Calculated properties

Task: estimate the r2SCAN+U result for Cs₅Co₂O₆(O₂) (Immm).
Answer: unit cell volume 768.6 Å³ and number of formula units Z 2

Q: What does DFT (LDA) give for GaAl₄N₂Sb₃ (I-4m2)?
A: The unit cell volume (20 atoms) is 380.2 Å³ and the volume per atom is 19.01 Å³.